First-principles data

[PET-OMAD-S (machine-learned potential)] Ta2Si in I4/mcm: unit cell volume (Z = 4) = 189.8 Å³, volume per atom = 15.81 Å³
[r²SCAN+U] CuEu₂Ge₄O₁₂ in P1̄: unit cell volume = 259.0 Å³, number of atoms in the cell = 19
[DFT (PBEsol)] ZnCuAgSiSe₄ in I4̄: unit cell volume (Z = 2) = 354.7 Å³
[DFT (PBEsol)] InF3 in Fm-3m: unit cell volume = 156.8 Å³, number of formula units Z = 4, volume per atom = 9.801 Å³
[DFT (PBEsol)] Mn3Fe6Co2Ni4 in P-1 (remark: doubtful): unit cell volume = 154.7 Å³, number of atoms in the cell = 15
[DFT (PBEsol)] hexagonal La(OH)3 in P63/m: unit cell volume (14 atoms) = 138.5 Å³
[SCAN] beta-Ge₃N₄ in P6₃/m: unit cell volume = 173.2 Å³, number of atoms in the cell = 14, volume per atom = 12.37 Å³
[DFT (r2SCAN)] IrCuAsO₆ in P3̄1c: unit cell volume (Z = 2) = 184.7 Å³
[DFT (PBE)] In₄Co₂Lu₅ in Pbam: unit cell volume (22 atoms) = 486.4 Å³, volume per atom = 22.11 Å³
[vdW-DF2] Cr2GeC MAX phase in P63/mmc: unit cell volume = 97.76 Å³, number of atoms in the cell = 8, volume per atom = 12.22 Å³
[DFT (r2SCAN)] OsTiLaO₆ in P2/c: unit cell volume (18 atoms) = 240.8 Å³, volume per atom = 13.38 Å³
[optB86b-vdW] La2NiZnC in P4/mmm: unit cell volume = 104.1 Å³, number of formula units Z = 1
[hybrid DFT (HSE06)] NaAl(CO₃)(OH)₂ in Imma: unit cell volume = 393.6 Å³, number of formula units Z = 4
[DFT (PBEsol)] Al₃PdRh₂Zr₃ in P6̄2m: unit cell volume = 152.8 Å³, number of formula units Z = 1
[DFT (r2SCAN)] EuB6 in Pm-3m: unit cell volume = 71.47 Å³, number of atoms in the cell = 7
[r²SCANh] PbLiF₅ in C2/c: unit cell volume = 425.3 Å³, number of atoms in the cell = 28, volume per atom = 15.19 Å³
[DFT-LDA] Si in Cmcm: unit cell volume = 61.54 Å³, number of atoms in the cell = 4
[DFT (r2SCAN)] CdPtZr₆ in F4₁32: unit cell volume = 1354 Å³, number of formula units Z = 8, volume per atom = 21.16 Å³
[PBEsol+D3] CdZnTe2 in P3m1: unit cell volume (4 atoms) = 119.3 Å³
[PET-OMAD-S (machine-learned potential)] ordered InAs₀.₇₅Sb₀.₂₅ in R3m: unit cell volume (hexagonal axes) = 715.1 Å³, number of atoms in the cell = 24
[DFT (PBEsol)] ordered Sn₀.₇₅Si₀.₂₅ in P3m1: unit cell volume = 245.2 Å³, number of atoms in the cell = 8, volume per atom = 30.66 Å³
[PET-MAD-S 1.6 (machine-learned potential)] AuKTe in P6₃/mmc: unit cell volume = 187.9 Å³, number of atoms in the cell = 6
[DFT (r2SCAN)] Al₄Ir₅Mn₃ in P4mm: unit cell volume (Z = 1) = 164.2 Å³
[DFT (PBE)] AuIrSc₂Sb₂ in I4̄2d: unit cell volume (Z = 4) = 531.8 Å³
[MACE-MPA-0 (machine-learned potential)] Hg₄BeSSe₄ in R3m: unit cell volume (hexagonal axes, Z = 3) = 817.1 Å³
[hybrid DFT (HSE06)] double perovskite TaScBa₂O₆: unit cell volume = 556.9 Å³, number of formula units Z = 4
[r²SCAN+rVV10] Al₂LiTe₄ in P3̄m1: unit cell volume (Z = 1) = 207.7 Å³, volume per atom = 29.67 Å³
[PBE+D3(BJ)] AgAlTe2 in Amm2: unit cell volume = 208.5 Å³, number of formula units Z = 2, volume per atom = 26.06 Å³
[PET-MAD-S 1.6 (machine-learned potential)] Mg3TaRh4 in R-3m: unit cell volume (hexagonal axes) = 359.4 Å³, number of atoms in the cell = 24
[r²SCAN+rVV10] Ti₄Sb₂S₁₁ in P1̄: unit cell volume = 797.3 Å³, number of formula units Z = 2, volume per atom = 23.45 Å³
[SevenNet-0 (machine-learned potential)] CsOsF6 in R-3m: unit cell volume (hexagonal axes, 24 atoms) = 468.5 Å³
[DFT (r2SCAN)] CaBeC₂O₆ in Pc: unit cell volume (Z = 2) = 245.6 Å³